DFT results

* CeHf3O8 in P-1, No. 2, hole transport: HSE06 + SOC thermopower at 900 K for a doping level of 1e+18 cm⁻³ 821 uV/K, thermopower at 900 K for a doping level of 1e+19 cm⁻³ 623 uV/K, thermopower at 900 K for a doping level of 1e+20 cm⁻³ 425 uV/K, thermopower at 900 K for a doping level of 1e+21 cm⁻³ 230 uV/K
* stage-1 RbC8, hole transport: r²SCAN + SOC (remark: The undoped crystal's own electrons and holes change the coefficient by 10 μV/K or more up to 10²¹ per cm³ at 300 K, up to 10²¹ at 600 K and up to 10²¹ at 900 K, and the second set's often at heavier doping and lower temperature too. Those values, of which some even have their sign reversed, hang on the overlap, and on giving electrons and holes the same relaxation time. r2SCAN can close a real gap. HSE06 gives these bands no gap) thermopower at 900 K for a doping level of 1e+18 cm⁻³ -20 uV/K, thermopower at 900 K for a doping level of 1e+19 cm⁻³ -20 uV/K, thermopower at 900 K for a doping level of 1e+20 cm⁻³ -20 uV/K, thermopower at 900 K for a doping level of 1e+21 cm⁻³ -23 uV/K
* Ba3In(BO3)3 in R-3, No. 148, hole transport: r²SCAN + SOC (remark: The holes are so heavy that they may hop rather than move in bands, which the calculation assumes) thermopower at 900 K for a doping level of 1e+18 cm⁻³ 845 uV/K, thermopower at 900 K for a doping level of 1e+19 cm⁻³ 647 uV/K, thermopower at 900 K for a doping level of 1e+20 cm⁻³ 448 uV/K, thermopower at 900 K for a doping level of 1e+21 cm⁻³ 247 uV/K
* monoclinic RbTaO3, hole transport: r²SCAN + SOC (remark: The holes are so heavy that they may hop rather than move in bands, which the calculation assumes) thermopower at 900 K for a doping level of 1e+18 cm⁻³ 818 uV/K, thermopower at 900 K for a doping level of 1e+19 cm⁻³ 620 uV/K, thermopower at 900 K for a doping level of 1e+20 cm⁻³ 422 uV/K, thermopower at 900 K for a doping level of 1e+21 cm⁻³ 225 uV/K
* MgSO4 in Pnma, No. 62, hole transport: HSE06 + SOC thermopower at 900 K for a doping level of 1e+18 cm⁻³ 802 uV/K, thermopower at 900 K for a doping level of 1e+19 cm⁻³ 604 uV/K, thermopower at 900 K for a doping level of 1e+20 cm⁻³ 406 uV/K, thermopower at 900 K for a doping level of 1e+21 cm⁻³ 209 uV/K
* ordered CdTe0.75Se0.25 in Pmm2, No. 25, hole transport: HSE06 + SOC thermopower at 900 K for a doping level of 1e+18 cm⁻³ 622 uV/K, thermopower at 900 K for a doping level of 1e+19 cm⁻³ 426 uV/K, thermopower at 900 K for a doping level of 1e+20 cm⁻³ 237 uV/K, thermopower at 900 K for a doping level of 1e+21 cm⁻³ 82 uV/K
* ZnAl2O4 spinel in Fd-3m, holes: HSE06 + SOC thermopower at 900 K for a doping level of 1e+18 cm⁻³ 844 uV/K, thermopower at 900 K for a doping level of 1e+19 cm⁻³ 646 uV/K, thermopower at 900 K for a doping level of 1e+20 cm⁻³ 448 uV/K, thermopower at 900 K for a doping level of 1e+21 cm⁻³ 251 uV/K
* PrAuSn in P63mc, electrons: r²SCAN + SOC (remark: The undoped crystal's own electrons and holes change the coefficient by 10 μV/K or more up to 10²¹ per cm³ at 300 K, up to 10²¹ at 600 K and up to 10²¹ at 900 K, and the second set's often at heavier doping and lower temperature too. Those values hang on the overlap, and on giving electrons and holes the same relaxation time. r2SCAN can close a real gap. In the DFT code and without spin-orbit coupling, HSE06 gives these bands no gap) thermopower at 900 K for a doping level of 1e+18 cm⁻³ -20 uV/K, thermopower at 900 K for a doping level of 1e+19 cm⁻³ -21 uV/K, thermopower at 900 K for a doping level of 1e+20 cm⁻³ -27 uV/K, thermopower at 900 K for a doping level of 1e+21 cm⁻³ -60 uV/K
* Li2SnTeO6 in Pnn2, No. 34, hole transport: HSE06 + SOC thermopower at 900 K for a doping level of 1e+18 cm⁻³ 790 uV/K, thermopower at 900 K for a doping level of 1e+19 cm⁻³ 591 uV/K, thermopower at 900 K for a doping level of 1e+20 cm⁻³ 393 uV/K, thermopower at 900 K for a doping level of 1e+21 cm⁻³ 200 uV/K
* Sc2(SeO3)3 in P63/m, electrons: HSE06 + SOC thermopower at 900 K for a doping level of 1e+18 cm⁻³ -673 uV/K, thermopower at 900 K for a doping level of 1e+19 cm⁻³ -475 uV/K, thermopower at 900 K for a doping level of 1e+20 cm⁻³ -280 uV/K, thermopower at 900 K for a doping level of 1e+21 cm⁻³ -104 uV/K
* Sb2O2(SO4) in P21212, No. 18, n-type carriers: HSE06 + SOC thermopower at 900 K for a doping level of 1e+18 cm⁻³ -764 uV/K, thermopower at 900 K for a doping level of 1e+19 cm⁻³ -565 uV/K, thermopower at 900 K for a doping level of 1e+20 cm⁻³ -369 uV/K, thermopower at 900 K for a doping level of 1e+21 cm⁻³ -183 uV/K
* wurtzite MgSe in P63mc, No. 186, n-type carriers: HSE06 + SOC thermopower at 900 K for a doping level of 1e+18 cm⁻³ -437 uV/K, thermopower at 900 K for a doping level of 1e+19 cm⁻³ -244 uV/K, thermopower at 900 K for a doping level of 1e+20 cm⁻³ -89 uV/K
* Cu2WTe4 in I-42m, No. 121, hole transport: r²SCAN + SOC (remark: The undoped crystal's own electrons and holes change the coefficient by 10 μV/K or more up to 10¹⁸ per cm³ at 600 K and up to 10¹⁹ at 900 K, and the second set's often at heavier doping and lower temperature too. Those values hang on the gap, and on giving electrons and holes the same relaxation time. r2SCAN usually makes a gap too narrow. HSE06 gives these bands a gap of 0.95 eV) thermopower at 900 K for a doping level of 1e+18 cm⁻³ 275 uV/K, thermopower at 900 K for a doping level of 1e+19 cm⁻³ 387 uV/K, thermopower at 900 K for a doping level of 1e+20 cm⁻³ 265 uV/K, thermopower at 900 K for a doping level of 1e+21 cm⁻³ 110 uV/K
* triclinic RbNbO3, hole transport: r²SCAN + SOC (remark: The holes are so heavy that they may hop rather than move in bands, which the calculation assumes) thermopower at 900 K for a doping level of 1e+18 cm⁻³ 781 uV/K, thermopower at 900 K for a doping level of 1e+19 cm⁻³ 583 uV/K, thermopower at 900 K for a doping level of 1e+20 cm⁻³ 385 uV/K, thermopower at 900 K for a doping level of 1e+21 cm⁻³ 189 uV/K
* Mg2B24C in P-4n2, electrons: r²SCAN + SOC thermopower at 900 K for a doping level of 1e+18 cm⁻³ -628 uV/K, thermopower at 900 K for a doping level of 1e+19 cm⁻³ -431 uV/K, thermopower at 900 K for a doping level of 1e+20 cm⁻³ -244 uV/K, thermopower at 900 K for a doping level of 1e+21 cm⁻³ -107 uV/K
* La3BiO7 in Cmcm, No. 63, hole transport: HSE06 + SOC thermopower at 900 K for a doping level of 1e+18 cm⁻³ 764 uV/K, thermopower at 900 K for a doping level of 1e+19 cm⁻³ 566 uV/K, thermopower at 900 K for a doping level of 1e+20 cm⁻³ 369 uV/K, thermopower at 900 K for a doping level of 1e+21 cm⁻³ 179 uV/K
* Ag3In(AsO4)2 in C2/m, No. 12, hole transport: HSE06 + SOC thermopower at 900 K for a doping level of 1e+18 cm⁻³ 794 uV/K, thermopower at 900 K for a doping level of 1e+19 cm⁻³ 596 uV/K, thermopower at 900 K for a doping level of 1e+20 cm⁻³ 397 uV/K, thermopower at 900 K for a doping level of 1e+21 cm⁻³ 196 uV/K
* LaCuTeS in P21/c, No. 14, hole transport: HSE06 + SOC thermopower at 900 K for a doping level of 1e+18 cm⁻³ 507 uV/K, thermopower at 900 K for a doping level of 1e+19 cm⁻³ 393 uV/K, thermopower at 900 K for a doping level of 1e+20 cm⁻³ 218 uV/K, thermopower at 900 K for a doping level of 1e+21 cm⁻³ 81 uV/K
* Na4MgSi2Se6 in C2, No. 5, n-type carriers: r²SCAN + SOC thermopower at 900 K for a doping level of 1e+18 cm⁻³ -712 uV/K, thermopower at 900 K for a doping level of 1e+19 cm⁻³ -514 uV/K, thermopower at 900 K for a doping level of 1e+20 cm⁻³ -318 uV/K, thermopower at 900 K for a doping level of 1e+21 cm⁻³ -134 uV/K
* Sc3GaO6 in R-3, No. 148, n-type carriers: HSE06 + SOC thermopower at 900 K for a doping level of 1e+18 cm⁻³ -823 uV/K, thermopower at 900 K for a doping level of 1e+19 cm⁻³ -625 uV/K, thermopower at 900 K for a doping level of 1e+20 cm⁻³ -427 uV/K, thermopower at 900 K for a doping level of 1e+21 cm⁻³ -230 uV/K
* Zn3Al2SeS5 in R3, No. 146, n-type carriers: r²SCAN + SOC thermopower at 900 K for a doping level of 1e+18 cm⁻³ -488 uV/K, thermopower at 900 K for a doping level of 1e+19 cm⁻³ -298 uV/K, thermopower at 900 K for a doping level of 1e+20 cm⁻³ -169 uV/K
* ordered Bi2Te1.5Se1.5 in R3m, No. 160, hole transport: HSE06 + SOC thermopower at 900 K for a doping level of 1e+20 cm⁻³ 186 uV/K, thermopower at 900 K for a doping level of 1e+21 cm⁻³ 93 uV/K
* K2Pt in Fm-3m, No. 225, n-type carriers: HSE06 + SOC thermopower at 900 K for a doping level of 1e+18 cm⁻³ -671 uV/K, thermopower at 900 K for a doping level of 1e+19 cm⁻³ -473 uV/K, thermopower at 900 K for a doping level of 1e+20 cm⁻³ -280 uV/K, thermopower at 900 K for a doping level of 1e+21 cm⁻³ -120 uV/K
* YAlO3 in R-3c, electrons: HSE06 + SOC thermopower at 900 K for a doping level of 1e+18 cm⁻³ -741 uV/K, thermopower at 900 K for a doping level of 1e+19 cm⁻³ -543 uV/K, thermopower at 900 K for a doping level of 1e+20 cm⁻³ -346 uV/K, thermopower at 900 K for a doping level of 1e+21 cm⁻³ -160 uV/K